{"formula": "CuCoS₂", "sg": "P2₁/m, #11", "xc": "DFT-r2SCAN", "unit cell volume (8 atoms) [Å³]": 128.2}